Formula  Space group  Functional  DMC cohesive energy [eV/atom]
CaO6Sr5  C2/m, #12  diffusion Monte Carlo on cohesion (with LDA's fixed nodes)  5.30